First-principles data

Within DFT-r2SCAN, Ga₆Fe₆Hf [Immm] is found to have a K_0 of 139 GPa. Within r²SCAN+rVV10, CdTl₂Br₄ [Pbam] is found to have a phonon free energy at 50 K of 11 meV per atom, a phonon free energy at 100 K of 0.0 meV per atom, a phonon free energy at 200 K of -38 meV per atom, a phonon free energy at 298 K of -88 meV per atom, a phonon free energy at 600 K of -285 meV per atom and a phonon free energy at 1000 K of -608 meV per atom. Rh₄MgLa₂P₃ [P-4m2] was studied in DFT-r2SCAN, where its ρ × λ (worst axis) equals 35.3 ×10⁻¹⁶ Ω m². Within DFT-r2SCAN, CsNdP4O12 [P21] is found to have a centroid of the Cs-projected phonon DOS of 52 cm^-1, a centroid of the Nd-projected phonon DOS of 142 cm^-1, a centroid of the P-projected phonon DOS of 641 cm^-1 and a centroid of the O-projected phonon DOS of 519 cm^-1. Within DFT-r2SCAN, V3Fe4Zn [R-3m] is found to have a magnetization of 0.55 T and a spin polarization at the Fermi level of -18 %. Ni₂ZrMg [Fm-3m] was studied in DFT-r2SCAN, where its calculated bandgap energy equals 0.0 eV. Within r²SCAN+SOC, electrons in vacancy-ordered double perovskite SnCs₂Cl₆ [Fm-3m] is found to have an absolute Seebeck coefficient S(T = 900 K) at doping level N = 1e+18 cm⁻³ of -565 uV/K, an absolute Seebeck coefficient S(T = 900 K) at doping level N = 1e+19 cm⁻³ of -368 uV/K, an absolute Seebeck coefficient S(T = 900 K) at doping level N = 1e+20 cm⁻³ of -182 uV/K and an absolute Seebeck coefficient S(T = 900 K) at doping level N = 1e+21 cm⁻³ of -49 uV/K. AlZn₃Ir₂Ca₂ [Cm] was studied in DFT-r2SCAN, where its ΔH_f equals -0.5 eV per atom. BAl₃N₂P₂ [P3m1] was studied in DFT-PBEsol, where its lowest zone-center optical phonon frequency (negative if imaginary) equals -340.9 cm^-1. Within DFT-r2SCAN, Co₈Nb [I4/mmm] is found to have a real part of the dielectric constant at a wavelength of 633 nm of 0.00 and an absorptive part ε_2 of the complex permittivity for 633 nm light of 30. CsNaMnCl6 [P312] was studied in r²SCAN+U+rVV10, where its magnetization equals 0.12 T. Within DFT-r2SCAN, Se₃S [P3₁21] is found to have a calculated direct band gap of 1.85 eV. Within DFT-r2SCAN, Cu₄Pd₂La₃ [C2/m] is found to have an unscreened intraband plasma energy of 4.10 eV, a smallest principal value of unscreened ħω_p of 3.49 eV, a lowest plasmon energy ħω_pl of 11.11 eV, a plasmonic FOM (−Re ε/Im ε) at 633 nm of 0.14, a solar absorptance of an opaque sample of 41 % and a visible transmittance T_vis at a film thickness of 10 nm of 34 %. In₂SrBa₆ [C2/m] was studied in DFT-r2SCAN, where its elastic stiffness constant C11 equals 23.0 GPa, its elastic stiffness constant C12 equals 8.3 GPa, its elastic stiffness constant C13 equals 4.7 GPa, its elastic stiffness constant C22 equals 22.4 GPa, its elastic stiffness constant C23 equals 6.9 GPa and its elastic stiffness constant C33 equals 23.3 GPa. VLa₂Te₅ [Pm] was studied in r²SCAN+rVV10, where its maximum atomic magnetic moment μ_max equals 2.33 μ_B, its magnetization equals 0.00 T, its absolute DOS spin polarization at E_F equals 0.00 % and its ferromagnetic stabilization energy relative to the lowest competing magnetic order equals -31 meV per magnetic atom. Zn₅Co₆Ge [P2/m] was studied in DFT-r2SCAN, where its magnetization equals 0.72 T and its spin polarization at the Fermi level equals 8 %. Within HSE06+D3(BJ), PtS₂Cl₆ [P-1] (pressure: 6 GPa) (remark: without LO-TO splitting) is found to have an ω_max(Γ) of 538 cm^-1. Within HSE06+SOC, electrons in langasite-type Zn₃La₃Ge₂SbO₁₄ is found to have a highest power factor normalised by the relaxation time at room temperature of 2.7 ×10¹⁰ W/(m K² s), a highest power factor normalised by the relaxation time at 600 K of 7.4 ×10¹⁰ W/(m K² s) and a highest power factor normalised by the relaxation time at 900 K of 13 ×10¹⁰ W/(m K² s). Within DFT-r2SCAN, PdHf₃N [Cmcm] is found to have a Hf 5d partial density of states at the Fermi level per eV per Hf atom of 0.56, a Pd 4d partial density of states at the Fermi level per eV per Pd atom of 0.19 and a N 2p partial density of states at the Fermi level per eV per N atom of 0.054. amorphous P5Se70Te25 was studied in r²SCAN+rVV10 (remark: a learned potential made the glass), where its constant-volume specific heat (harmonic approximation, 500 K) equals 0.276 J g⁻¹ K⁻¹ and its constant-volume specific heat (harmonic approximation, 600 K) equals 0.278 J g⁻¹ K⁻¹. Within DFT-r2SCAN, Ba_Na in VNa₂KO₄ [I-42m] (1 out of 8) is found to have an a-axis lattice constant of 5.761 Å, a c of 7.485 Å, a mean distance between the dopant and its 4 nearest neighbours of 2.556 Å and a change in average atomic volume of 4.072 %. Within DD-r²SCANH, Bi₂Se₂IBr [Pm] is found to have a calculated smallest direct gap of 2.510 eV. Within DFT-r2SCAN, dilute B_N in zeta-Mn₂N (remark: with a chemical potential of -1.41 eV for the replaced atom) is found to have a heat of solution with respect to the pure elemental solute of 0.23 eV. Within DFT-HSE06, interstitial F in orthorhombic YF3 [Pnma] is found to have a (+/0) CTL above the VBM of 1.14 eV, a (+/0) CTL below the CBM of 9.11 eV, a (0/-) CTL above the VBM of 2.74 eV and a (0/-) CTL below the CBM of 7.51 eV. Within r²SCAN+rVV10, FeNiSe₄ [C2/m] is found to have a magnetic moment per atom of 0.0 μ_B/atom. Within r²SCAN+D3(BJ), TlLi₂AsO₄ [I-42m] is found to have a V/N of 13 Å^3/atom. Nb2InSn [C2/m] was studied in DFT-r2SCAN, where its V/N equals 20 Å^3/atom. Within derived from the RPA on formation and cohesion (on r²SCAN's orbitals), Sr2YNbO6 [P21/c] is found to have an E_form(RPA) normalised by the number of O atoms of -5.62 eV. Within a dielectric-dependent hybrid+SOC, the β-AlGaO₃/β-AlIn₀.₂₅Ga₀.₇₅O₃ heterojunction, coherently strained to (010)-oriented β-Al₀.₅Ga₁.₅O₃ (remark: this method failed a lab check: barrier for holes) is found to have a ΔE_v (β-AlGaO₃ relative to β-AlIn₀.₂₅Ga₀.₇₅O₃) of 0.057 eV. Within r²SCAN+rVV10, V_P (q = 0) in TaPNCl₇ [P2₁/c] (P-rich regime) is found to have an energy of formation of 5.8 eV. Within DFT-r2SCAN, VPd2 on CdTe(001) is found to have an interface energy of 0.59 J/m2. Within DFT-HSE06, K(UO₂)₂(C₂O₄)₂(OH)·2H₂O [P2₁/m] is found to have a calculated direct band gap of 4.33 eV, a calculated SOC-corrected band gap of 4.05 eV and a calculated direct band gap with SOC of 4.05 eV.